First-principles data

At the DFT-PBE level, Lu4B2O9 (P1, no. 1) shows a total spin moment of 0.00 μB/formula unit. At the r2SCAN+rVV10 level, TiTaZn2 (P4/mmm) shows a total spin moment of 0.89 μB/formula unit. According to DFT-r2SCAN, Co2Al4O9 (C2/m, no. 12) has a total spin moment of 0.00 μB/formula unit. At the DFT-PBEsol level, Li3Sc(BO3)2 (C2, no. 5) shows a total spin moment of 0.00 μB/formula unit. According to DFT-PBE, Sc2O3 (C2/m) has a total spin moment of 0.00 μB/formula unit. At the DFT-r2SCAN level, GdRuBeB3 (Cmmm, no. 65) shows a total spin moment of 6.85 μB/formula unit. At the DFT-r2SCAN level, TiFePt6 (P4/mmm, no. 123) shows a total spin moment of 0.00 μB/formula unit. At the DFT-r2SCAN level, Sr2NiGa5Si (Amm2) shows a total spin moment of 0.00 μB/formula unit. At the r2SCAN+rVV10 level, Na2MgGeS4 (Pc) shows a total spin moment of 0.00 μB/formula unit. At the DFT (LDA) level, TiMo2VS8 (P-6m2, no. 187) shows a total spin moment of 0.27 μB/formula unit. At the r2SCAN+rVV10 level, K3InBr4 (R3m) shows a total spin moment of 0.00 μB/formula unit. At the r2SCAN+rVV10 level, ScNiZn3Bi4 (Pm) shows a total spin moment of 0.00 μB/formula unit.